DFT results

Task: estimate the r²SCAN+U+rVV10 shifted to the HSE06 gap result for VMoO5 (Cm).
Answer: calculated onset above band gap 0.14 eV and onset of direct absorption at 10 per μm 1.73 eV

Q: What does r²SCAN+rVV10 shifted to the HSE06 gap give for CsNaZrSe3 (Cmcm)?
A: The calculated onset above band gap is 0.19 eV, the onset of direct absorption at 10 per μm is 2.65 eV, the direct absorption at 589 nm is 0.00 per μm and the efficiency of an ideal solar cell 0.5 μm thick by direct absorption is 13.1 %.

Task: estimate the r²SCAN+U+rVV10 shifted to the HSE06 gap result for Tl2MnTeO6 (P-31c).
Answer: calculated onset above band gap 0.67 eV, onset of direct absorption at 10 per μm 3.08 eV, direct absorption at 589 nm 0.50 per μm and efficiency of an ideal solar cell 0.5 μm thick by direct absorption 12.3 %

Task: estimate the r²SCAN+rVV10 shifted to the HSE06 gap result for CsAgPuSe3 (Cmcm).
Answer: calculated onset above band gap 0.33 eV, onset of direct absorption at 10 per μm 1.53 eV, direct absorption at 589 nm 22 per μm and efficiency of an ideal solar cell 0.5 μm thick by direct absorption 22.1 %

Task: estimate the r²SCAN+rVV10 shifted to the HSE06 gap result for K2SrAsS4 (P1).
Answer: calculated onset above band gap 0.06 eV, onset of direct absorption at 10 per μm 3.64 eV, direct absorption at 589 nm 0.00 per μm and efficiency of an ideal solar cell 0.5 μm thick by direct absorption 8.5 %

Task: estimate the r²SCAN+rVV10 shifted to the HSE06 gap result for Hg2SiTe4 (I-42m).
Answer: calculated onset above band gap 0.04 eV, onset of direct absorption at 10 per μm 2.20 eV, direct absorption at 589 nm 8.4 per μm and efficiency of an ideal solar cell 0.5 μm thick by direct absorption 30.6 %

Q: What does r²SCAN shifted to the HSE06 gap give for SrZnAsO (P-3m1)?
A: The calculated onset above band gap is 1.51 eV, the onset of direct absorption at 10 per μm is 2.47 eV, the direct absorption at 589 nm is 0.45 per μm and the efficiency of an ideal solar cell 0.5 μm thick by direct absorption is 10.2 %.

Task: estimate the r²SCAN+U shifted to the HSE06 gap result for AgBiFe2O6(O2) (P1).
Answer: calculated onset above band gap 0.12 eV, onset of direct absorption at 10 per μm 0.98 eV, direct absorption at 589 nm 26 per μm and efficiency of an ideal solar cell 0.5 μm thick by direct absorption 25.6 %

Task: estimate the r²SCAN+rVV10 shifted to the HSE06 gap result for KZnRuCl6 (P312).
Answer: calculated onset above band gap 0.03 eV, onset of direct absorption at 10 per μm 2.29 eV, direct absorption at 589 nm 2.3 per μm and efficiency of an ideal solar cell 0.5 μm thick by direct absorption 11.9 %

Task: estimate the r²SCAN shifted to the HSE06 gap result for MgNb2S4 (Pnnm).
Answer: calculated onset above band gap 0.89 eV, onset of direct absorption at 10 per μm 1.96 eV and efficiency of an ideal solar cell 0.5 μm thick by direct absorption 11.2 %

Task: estimate the r²SCAN+U shifted to the HSE06 gap result for NbVO4 (I4_1md).
Answer: calculated onset above band gap 0.06 eV, onset of direct absorption at 10 per μm 2.70 eV, direct absorption at 589 nm 0.00 per μm and efficiency of an ideal solar cell 0.5 μm thick by direct absorption 13.2 %

Q: What does r²SCAN shifted to the HSE06 gap give for ordered Ge0.0625Si0.9375 (P-1)?
A: The calculated onset above band gap is 1.82 eV, the onset of direct absorption at 10 per μm is 3.17 eV, the direct absorption at 589 nm is 0.069 per μm and the efficiency of an ideal solar cell 0.5 μm thick by direct absorption is 3.4 %.

Task: estimate the r²SCAN+rVV10 shifted to the HSE06 gap result for RbNaWS4 (P21/m).
Answer: calculated onset above band gap 0.28 eV, onset of direct absorption at 10 per μm 3.07 eV, direct absorption at 589 nm 0.00 per μm and efficiency of an ideal solar cell 0.5 μm thick by direct absorption 5.4 %

Task: estimate the r²SCAN+U shifted to the HSE06 gap result for Sr2PbMnO6 (P2_1/c).
Answer: calculated onset above band gap 0.56 eV, onset of direct absorption at 10 per μm 2.49 eV, direct absorption at 589 nm 0.60 per μm and efficiency of an ideal solar cell 0.5 μm thick by direct absorption 14.4 %

Task: estimate the r²SCAN+rVV10 shifted to the HSE06 gap result for RbAg2VCl8 (P-1).
Answer: calculated onset above band gap 0.05 eV, onset of direct absorption at 10 per μm 0.72 eV, direct absorption at 589 nm 11 per μm and efficiency of an ideal solar cell 0.5 μm thick by direct absorption 21.3 %

Q: What does r²SCAN+rVV10 shifted to the HSE06 gap give for AgCu2NbSe4 (P-42m)?
A: The calculated onset above band gap is 0.74 eV, the onset of direct absorption at 10 per μm is 2.94 eV, the direct absorption at 589 nm is 0.00 per μm and the efficiency of an ideal solar cell 0.5 μm thick by direct absorption is 5.6 %.

Q: What does r²SCAN+rVV10 shifted to the HSE06 gap give for Rb2Sc2US6 (C2/m)?
A: The calculated onset above band gap is 0.02 eV, the direct absorption at 589 nm is 0.00 per μm and the efficiency of an ideal solar cell 0.5 μm thick by direct absorption is 7.0 %.

Q: What does r²SCAN+rVV10 shifted to the HSE06 gap give for K2CdZnAs2 (Ibam)?
A: The calculated onset above band gap is 0.25 eV, the onset of direct absorption at 10 per μm is 2.50 eV, the direct absorption at 589 nm is 5.8 per μm and the efficiency of an ideal solar cell 0.5 μm thick by direct absorption is 24.6 %.

Q: What does r²SCAN+rVV10 shifted to the HSE06 gap give for ScPSe2S2 (P-1)?
A: The calculated onset above band gap is 0.26 eV, the onset of direct absorption at 10 per μm is 3.22 eV, the direct absorption at 589 nm is 0.33 per μm and the efficiency of an ideal solar cell 0.5 μm thick by direct absorption is 14.9 %.

Task: estimate the r²SCAN shifted to the HSE06 gap result for Cs4KAg3F12 (I4/mmm).
Answer: calculated onset above band gap 0.20 eV, onset of direct absorption at 10 per μm 1.94 eV, direct absorption at 589 nm 23 per μm and efficiency of an ideal solar cell 0.5 μm thick by direct absorption 23.9 %

Q: What does r²SCAN+rVV10 shifted to the HSE06 gap give for CsKTe5 (Cm)?
A: The calculated onset above band gap is 0.37 eV, the onset of direct absorption at 10 per μm is 1.33 eV and the efficiency of an ideal solar cell 0.5 μm thick by direct absorption is 20.5 %.

Task: estimate the r²SCAN+rVV10 shifted to the HSE06 gap result for Ga2Te2S (Cc).
Answer: calculated onset above band gap 0.14 eV, onset of direct absorption at 10 per μm 2.49 eV, direct absorption at 589 nm 2.5 per μm and efficiency of an ideal solar cell 0.5 μm thick by direct absorption 23.5 %

Q: What does r²SCAN+rVV10 shifted to the HSE06 gap give for ordered ZrSe1.5S0.5 (Pmn2_1)?
A: The calculated onset above band gap is 0.64 eV, the onset of direct absorption at 10 per μm is 1.98 eV, the direct absorption at 589 nm is 14 per μm and the efficiency of an ideal solar cell 0.5 μm thick by direct absorption is 19.8 %.

Task: estimate the r²SCAN shifted to the HSE06 gap result for PdPtTeO6 (P-31c).
Answer: calculated onset above band gap 0.02 eV, onset of direct absorption at 10 per μm 2.86 eV, direct absorption at 589 nm 0.00 per μm and efficiency of an ideal solar cell 0.5 μm thick by direct absorption 9.1 %

Task: estimate the r²SCAN+U shifted to the HSE06 gap result for Ba2UNpO6 (P-1).
Answer: calculated onset above band gap 0.36 eV, direct absorption at 589 nm 0.16 per μm and efficiency of an ideal solar cell 0.5 μm thick by direct absorption 14.5 %

Task: estimate the r²SCAN+rVV10 shifted to the HSE06 gap result for Na2AgRhBr6 (R3).
Answer: calculated onset above band gap 0.33 eV, onset of direct absorption at 10 per μm 2.84 eV, direct absorption at 589 nm 0.00 per μm and efficiency of an ideal solar cell 0.5 μm thick by direct absorption 9.3 %

Task: estimate the r²SCAN+rVV10 shifted to the HSE06 gap result for SrSc2Se4 (Pnma).
Answer: calculated onset above band gap 0.58 eV, onset of direct absorption at 10 per μm 2.89 eV, direct absorption at 589 nm 0.043 per μm and efficiency of an ideal solar cell 0.5 μm thick by direct absorption 12.3 %

Task: estimate the r²SCAN+rVV10 shifted to the HSE06 gap result for K3LuAs2 (Ibam).
Answer: calculated onset above band gap 0.84 eV, onset of direct absorption at 10 per μm 2.65 eV, direct absorption at 589 nm 0.036 per μm and efficiency of an ideal solar cell 0.5 μm thick by direct absorption 9.8 %

Task: estimate the r²SCAN shifted to the HSE06 gap result for Na3PdCr2Se6 (C2/m).
Answer: calculated onset above band gap 0.15 eV, onset of direct absorption at 10 per μm 1.03 eV, direct absorption at 589 nm 23 per μm and efficiency of an ideal solar cell 0.5 μm thick by direct absorption 18.2 %

Task: estimate the r²SCAN+U+rVV10 shifted to the HSE06 gap result for RbLi2MnCl6 (P1).
Answer: calculated onset above band gap 0.17 eV, onset of direct absorption at 10 per μm 2.14 eV, direct absorption at 589 nm 7.3 per μm and efficiency of an ideal solar cell 0.5 μm thick by direct absorption 18.2 %

Q: What does r²SCAN+rVV10 shifted to the HSE06 gap give for Tl2MnNp2S6 (C2/m)?
A: The calculated onset above band gap is 0.03 eV, the onset of direct absorption at 10 per μm is 3.36 eV, the direct absorption at 589 nm is 6.7 per μm and the efficiency of an ideal solar cell 0.5 μm thick by direct absorption is 21.7 %.

Q: What does r²SCAN shifted to the HSE06 gap give for ScIn3S6 (P21/m)?
A: The calculated onset above band gap is 0.24 eV, the onset of direct absorption at 10 per μm is 2.87 eV, the direct absorption at 589 nm is 0.00 per μm and the efficiency of an ideal solar cell 0.5 μm thick by direct absorption is 14.2 %.